{"formula": "GdSb2", "sg": "Cmce", "xc": "r2SCAN+rVV10", "volume of the unit cell [Å³]": 670.1, "number of atoms in the cell": 24}